We ran DFT-r2SCAN on LiMgPdSn-type CrFeCoGa and found that its magnetic moment per formula unit is 2.0 μB.

When CaGd2O4 [Cmcm, orthorhombic] is calculated with DFT-r2SCAN, the magnetic moment per formula unit is 0.00 μB.

When gallium(III) iodide [I-42m, tetragonal] is calculated with r2SCAN+D4, the magnetic moment per formula unit is 0.00 μB.

When Ti2Co5AlB2 [P4/mbm, tetragonal] is calculated with DFT-r2SCAN, the magnetic moment per formula unit is 1.47 μB.

We ran r2SCAN+rVV10 on AgTaS3 [Cmcm, orthorhombic] and found that its magnetic moment per formula unit is 0.00 μB.

We ran DFT-r2SCAN on Li2Hf3Te7 [R3] and found that its magnetic moment per formula unit is 0.00 μB.

When FeIr4Mg3 [P4/mmm, tetragonal] is calculated with DFT-r2SCAN (remark: another spin order may be lower), the magnetic moment per formula unit is 3.82 μB.

We ran DFT-PBE on Pd9As [C2/m] and found that its magnetic moment per formula unit is 0.00 μB.

We ran r2SCAN+U+rVV10 on FeScO2Cl2 [Pmm2, orthorhombic] and found that its magnetic moment per formula unit is 0.00 μB.

We ran DFT-r2SCAN on LiFeGe [F-43m, cubic] and found that its magnetic moment per formula unit is 0.00 μB.

We ran r2SCAN+rVV10 on Re3Se2Te4 [P-6m2, hexagonal] (remark: another spin order may be lower) and found that its magnetic moment per formula unit is 2.59 μB.

We ran r2SCAN0 on alpha-CoI2 [P-3m1] (remark: in its own antiferromagnetic order) and found that its magnetic moment per formula unit is 0.00 μB.